Within r2SCAN, K6U5O15(AsO4)2 (P21/c) is found to have a non-SOC r2SCAN band gap of 2.13 eV.

Au1 Br5 K6 (C2/m, #12) was studied in r2SCAN, where its non-SOC r2SCAN band gap equals 4.40 eV.

C10H8F3NO (P-1, #2) was studied in r2SCAN, where its non-SOC r2SCAN band gap equals 3.27 eV.

Within r2SCAN, La6 O12 Sb4 Se3 (Fd-3m, #227) is found to have a non-SOC r2SCAN band gap of 1.41 eV.